Simulation summary

| Compound | Symmetry | Functional | Result |
|---|---|---|---|
| tetragonal TaSi<sub>2</sub>C<sub>3</sub> | #119 | GGA-PBEsol | unit-cell volume (Z = 2) 139.4 Å³; volume per atom 11.61 Å³ |
| tetragonal SrN<sub>4</sub> | #141 | r²SCAN+rVV10 | unit cell volume (20 atoms) 366.8 Å³ |
| rhombohedral Ga<sub>2</sub>PAs | #166 | vdW-DF | unit-cell volume (hexagonal axes) 243.7 Å³; number of atoms in the cell 12; volume per atom 20.31 Å³ |
| triclinic IrSi<sub>3</sub>BP<sub>4</sub> | #1 | GGA-PBE | cell volume (9 atoms) 141.6 Å³ |
| monoclinic BaSrAu | #10 | r²SCAN+SOC | unit cell volume (6 atoms) 278.2 Å³ |
| hexagonal Sm<sub>3</sub>FeGaS<sub>7</sub> | #173 | r²SCAN | cell volume 512.9 Å³; number of atoms in the cell 24 |
| Sc5Zr5Ga6 | Amm2 | r²SCAN | unit cell volume (Z = 2) 654.4 Å³ |
| monoclinic RbNaPuS<sub>3</sub> | #11 | r²SCAN+rVV10 | cell volume (Z = 2) 324.4 Å³; volume per atom 27.03 Å³ |